CsRbAgBi (space group Ama2, no. 40) | r2SCAN shifted to the HSE06 gap + spin-orbit coupling | refractive index at 589 nm for light polarized along a 3.77 | refractive index at 589 nm for light polarized along b 4.19 | n (E ∥ c, λ = 589 nm) 2.79
MoSi2-type Cr₂Al, point defect Zr_Cr, 1 of 18 replaced | r2SCAN-L | substitutional energy 1.59 eV
Li₈Pb₂Mn₂O₁₁ (space group P1, no. 1) | r2SCAN+U | distance to the convex hull 88 meV atom⁻¹ | ρ 5.33 g/cm³ | DFT+SOC formation energy -1.861 eV atom⁻¹
Mn7O12 (space group Im-3) | r2SCAN+U | imaginary part of the interband dielectric function at 0.5 eV 2.6 | imaginary part of the interband dielectric function at 0.75 eV 1.4 | imaginary part of the interband dielectric function at 1 eV 2.1 | imaginary part of the interband dielectric function at 1.25 eV 3.5 | imaginary part of the interband dielectric function at 1.5 eV 4.2 | imaginary part of the interband dielectric function at 2 eV 4.3
MgScHf2N4 (space group I-4m2) | r2SCAN | bulk modulus B 232 GPa
Ca2CoAl4Ge2 (space group I4/mmm) | r2SCAN | perceptual lightness L* 74 | redness (a*) -4 | b* coordinate in CIELAB colour space 3 | metric chroma C*ab 6
TcO3F (space group P21/c) | r2SCAN+rVV10 | exfoliation energy (E_exf) 17.9 meV/Å^2 | E_exf per atom 41 meV atom⁻¹ | monolayer IP 9.07 eV | single-layer electron affinity 6.02 eV
L12 MnPt₃ (space group Pm3̄m, no. 221), 300 K | r2SCAN (remark: metallic, and in good metals electrons carry most of the heat; the lattice part leaves out scattering by electrons, so may be too high) | carrier thermal conductivity LσT at room temperature calculated with PBEsol 95 W m-1 K-1 | phonon thermal conductivity 7.0 W m-1 K-1 | lattice contribution to thermal conductivity in the isotopically pure limit 7.0 W m-1 K-1 | lattice thermal conductivity of a polycrystal with 100 nm grains 4.9 W m-1 K-1 | thermal diffusivity due to phonons 2.6 mm²/s | CV 2.66 MJ/(m³ K) | specific-heat-weighted anharmonic phonon linewidth in percent of frequency 1.4